{"compound": "rhombohedral TiTa2Os2", "space_group": "R-3m", "method": "PBE", "D_calc [g cm⁻³]": 16.31, "E_compound − E_competing phases [meV/atom]": 123, "cohesion energy [eV atom⁻¹]": 8.03, "density of states at the Fermi level [per eV per atom]": 0.61}
{"compound": "monoclinic Lu2AgAuTe4", "space_group": "P21", "system": "gap: HSE06, wavelength: 589, thickness: 500", "method": "HSE06, changed by as much as spin-orbit coupling changes PBE's", "bandgap calculated with spin–orbit coupling (SOC) [eV]": 1.34}
{"compound": "tetragonal MgNi2Ge2", "space_group": "I4/mmm", "method": "PBE", "formation enthalpy [eV atom⁻¹]": -0.2}
{"compound": "scheelite-type lutetium orthoarsenate", "method": "DD-r2SCANH with spin-orbit coupling", "theoretical band gap [eV]": 7.2}
{"compound": "hexagonal CrNiP", "space_group": "P-62m", "method": "r2SCAN", "D_calc [g cm⁻³]": 6.57, "E_compound − E_competing phases [meV/atom]": 19, "cohesion energy [eV atom⁻¹]": 4.43, "density of states at the Fermi level [per eV per atom]": 0.24}
{"compound": "orthorhombic disilver selenide", "space_group": "Pnma", "experimental value": "Ag2Se (P212121): density = 8.216 g/cm³ (288 K), cohesive energy = 2.91 eV per atom (heats of formation)", "method": "r2SCAN", "D_calc [g cm⁻³]": 8.00, "E_compound − E_competing phases [meV/atom]": 9, "cohesion energy [eV atom⁻¹]": 2.88}
{"compound": "HP1-silicon(IV) sulfide", "space_group": "P21/c", "method": "r2SCAN", "high-frequency dielectric constant ε∞ (r2SCAN)": 4.05}
{"compound": "orthorhombic Fe2VO5", "space_group": "Cmc21", "method": "r2SCAN+U", "cell volume per atom [Å^3/atom]": 11}
{"compound": "orthorhombic NaSrPo3", "space_group": "Cmcm", "method": "r2SCAN+rVV10", "cell volume per atom [Å^3/atom]": 35}
{"compound": "tetragonal V3Pd2H3", "space_group": "I4/mmm", "method": "r2SCAN", "D_calc [g cm⁻³]": 8.06, "cohesion energy [eV atom⁻¹]": 3.88}
{"compound": "orthorhombic Ba2MnS3", "space_group": "Pnma", "method": "r2SCAN+rVV10", "theoretical smallest direct gap [eV]": 1.97}
{"compound": "orthorhombic Si2Se3Cl2", "space_group": "Amm2", "method": "the Bethe-Salpeter equation (on r2SCAN's bands)", "Eb^BSE (lowest singlet exciton) [eV]": 0.496}
{"compound": "tetragonal MgNb2MoH4", "space_group": "P4/mmm", "method": "r2SCAN", "D_calc [g cm⁻³]": 6.22, "E_compound − E_competing phases [meV/atom]": 74, "cohesion energy [eV atom⁻¹]": 3.88, "density of states at the Fermi level [per eV per atom]": 0.22}
{"compound": "orthorhombic strontium fluoride iodide", "space_group": "Pnma", "method": "HSE06", "theoretical smallest direct gap [eV]": 5.18}
{"compound": "β-trigermanium tetranitride(0001) surface", "system": "6.2 Å slab", "method": "HSE06@PBE", "theoretical band gap [eV]": 2.4}
{"compound": "hexagonal HfRuGe", "space_group": "P-62m", "method": "r2SCAN", "net magnetic moment μ [μB/atom]": 0.0}
{"compound": "orthorhombic barium diiodide", "space_group": "Pnma", "method": "r2SCAN", "lowest optical phonon frequency at Γ (imaginary shown as negative) [1/cm]": 24.13, "direction-averaged optical dielectric constant": 3.979, "polarization-averaged long-wavelength refractive index": 1.995}
{"compound": "GaAlAs2", "space_group": "P3m1", "system": "at 2 GPa", "method": "r2SCAN", "cell volume per atom [Å^3/atom]": 22}
{"compound": "orthorhombic TlHgF3", "space_group": "Cmcm", "method": "HSE06", "cell volume per atom [Å^3/atom]": 19}